First-principles data

| Crystal | Space group | Case | Method | Result |
|---|---|---|---|---|
| CaAg2In | Fm-3m | (110) surface, 4.9 Å film | HSEsol | electronic density of states near the Fermi level (within about 0.2 eV) 0.393 states/eV per atom |
| monoclinic Ni2Pt5Co2Pd | P2/m, no. 10 | - | PBEsol | electronic density of states near the Fermi level (within about 0.2 eV) 1.181 states/eV per atom; spin polarization near the Fermi level -46.94 %; largest on-site spin moment 1.927 μ_B |